RbSbTeO6 [Imma] was studied in DFT-r2SCAN, where its shear modulus equals 89 GPa and its Young's modulus equals 216 GPa.
Within r2SCAN+rVV10, BiRu3O9 [P3c1] is found to have a shear modulus of 64 GPa and a Young's modulus of 167 GPa.
Y3AgGa12 [P4/mmm] was studied in DFT-r2SCAN, where its shear modulus equals 31.2 GPa, its Young's modulus equals 81.6 GPa, its Poisson ratio equals 0.31, its density equals 6.68 g/cm³, its hydrostatic bulk modulus equals 70.5 GPa and its universal anisotropy index equals 0.19.
Within DFT-r2SCAN, SnGe4Se5 [C2/m] is found to have a shear modulus of 42.1 GPa, a Young's modulus of 101 GPa, a Poisson ratio of 0.20, a density of 5.74 g/cm³, a hydrostatic bulk modulus of 56.2 GPa and a universal anisotropy index of 1.2.
La3MgIn12 [P4/mmm] was studied in DFT-r2SCAN, where its shear modulus equals 26.2 GPa, its Young's modulus equals 67.2 GPa, its Poisson ratio equals 0.28, its density equals 7.15 g/cm³, its hydrostatic bulk modulus equals 51.8 GPa and its universal anisotropy index equals 0.42.
CuIn2AsSe2 [I-4m2] was studied in r2SCAN+rVV10, where its shear modulus equals 24 GPa and its Young's modulus equals 65 GPa.
Within DFT-r2SCAN, NdIrIn [P-62m] is found to have a shear modulus of 36 GPa and a Young's modulus of 98 GPa.
Within DFT-r2SCAN, BaCa2Au4 [Immm] is found to have a shear modulus of 20.0 GPa, a Young's modulus of 53.1 GPa, a Poisson ratio of 0.33, a density of 8.96 g/cm³, a hydrostatic bulk modulus of 50.7 GPa and a universal anisotropy index of 0.47.
V6CrPt [Amm2] was studied in DFT-r2SCAN, where its shear modulus equals 75.8 GPa, its Young's modulus equals 199 GPa, its Poisson ratio equals 0.31, its density equals 8.66 g/cm³, its hydrostatic bulk modulus equals 178 GPa and its universal anisotropy index equals 0.13.
YNi(SO4)(OH)3 [Pnma] was studied in r2SCAN+U, where its shear modulus equals 42.1 GPa, its Young's modulus equals 108 GPa, its Poisson ratio equals 0.28, its density equals 3.76 g/cm³, its hydrostatic bulk modulus equals 80.8 GPa and its universal anisotropy index equals 0.09.
Within DFT-r2SCAN, TmZrSb [I4/mmm] is found to have a shear modulus of 43.2 GPa, a Young's modulus of 111 GPa, a Poisson ratio of 0.28, a density of 8.57 g/cm³, a hydrostatic bulk modulus of 82.8 GPa and a universal anisotropy index of 0.60.
Within DFT-r2SCAN, Sc4RhZn2Al [R-3m] is found to have a shear modulus of 44.9 GPa, a Young's modulus of 116 GPa, a Poisson ratio of 0.30, a density of 5.03 g/cm³, a hydrostatic bulk modulus of 94.6 GPa and a universal anisotropy index of 1.2.
Within DFT-r2SCAN, AuIn6Ge2 [P-62m] is found to have a shear modulus of 7.8 GPa, a Young's modulus of 22.4 GPa, a Poisson ratio of 0.43, a density of 8.07 g/cm³, a hydrostatic bulk modulus of 56.3 GPa and a universal anisotropy index of 5.8.
La2In3Sn3 [Pmmm] was studied in DFT-r2SCAN, where its shear modulus equals 25.9 GPa, its Young's modulus equals 67.6 GPa, its Poisson ratio equals 0.30, its density equals 7.42 g/cm³, its hydrostatic bulk modulus equals 57.1 GPa and its universal anisotropy index equals 0.26.
Within r2SCAN+rVV10, Sc2AsTe [R-3m] is found to have a shear modulus of 53 GPa and a Young's modulus of 131 GPa.
Sr2Cu4AsP3 [P-4m2] was studied in DFT-r2SCAN, where its shear modulus equals 44.3 GPa, its Young's modulus equals 114 GPa, its Poisson ratio equals 0.29, its density equals 5.76 g/cm³, its hydrostatic bulk modulus equals 91.0 GPa and its universal anisotropy index equals 0.45.